1. Ge$_4$Hf$_3$Sb$_4$Sc (space group Fmm2): PET-OMat-S (machine-learned potential) unit cell volume 1016 Å³, number of atoms in the cell 48
2. As$_8$BGa$_7$ (space group Pm): PBEsol unit cell volume (16 atoms) 340.5 Å³, volume per atom 21.28 Å³
3. CLi$_2$N$_2$ (space group I4/mmm): r2SCAN cell volume V (Z = 2) 116.4 Å³
4. O$_3$TiTl$_2$ (space group P$\bar{1}$): r2SCAN+rVV10 unit cell volume (Z = 2) 218.3 Å³
5. HgS$_7$Sn$_3$Zn$_3$ (space group R3m): r2SCAN cell volume V (hexagonal axes, 42 atoms) 1094 Å³
6. Pd$_5$TeY (space group P4/mmm): revTPSS conventional cell volume (7 atoms) 125.0 Å³, volume per atom 17.86 Å³
7. N$_6$RuTiZr$_4$ (space group Amm2): PET-OMat-S (machine-learned potential) unit cell volume (Z = 2) 281.2 Å³
8. Ni2InBi (space group Pmn21): PBEsol unit cell volume 135.5 Å³, number of atoms in the cell 8
9. BeS$_4$Zn$_3$ (space group P$\bar{4}$3m): HSE06 unit-cell volume (8 atoms) 147.2 Å³
10. MgB (space group P63/mmc): PET-OMAD-S (machine-learned potential) cell volume V 51.07 Å³, number of formula units Z 2
11. Ge$_2$NTi$_2$ (space group R$\bar{3}$m): r2SCAN cell volume (hexagonal axes) 209.4 Å³, number of formula units Z 3, volume per atom 13.96 Å³
12. CdZnSe2 (space group Pmn21): PET-OMAD-S (machine-learned potential) unit cell volume (8 atoms) 200.9 Å³